DFT results

Crystal; Space group; System; Method; Remark; Result
Mg2VN3; Cmc21; Si on V's site; r2SCAN with HSE06 band edges; further charges may be stable; emission FWHM at 300 K for electron capture in charge state 0 0.50 eV
ZnAlF5; C2/c; -; HSE06; -; "calculated smallest direct gap 8.09 eV; calculated band-gap energy (incl. SOC) 8.01 eV"